First-principles data

CuRhF6 (P-31c) / r2SCAN / theoretical band-gap energy 0.3 eV